| formula | space group | functional | result |
|---|---|---|---|
| NbCoCu4 | F-43m, #216 | DFT (r2SCAN) | volume of the conventional unit cell (24 atoms) 294.3 Å³ |
| LiSr3Tl | Cmcm, #63 | r2SCAN+rVV10 | unit cell volume (Z = 4) 760.2 Å³; volume per atom 38.01 Å³ |
| Ge2SbGaTe5 | P3m1, #156 | rev-vdW-DF2 | conventional cell volume (9 atoms) 255.5 Å³ |
| selenium | Fd-3m, #227 | DFT-PBE | volume of the conventional unit cell 1226 Å³; number of atoms in the cell 48 |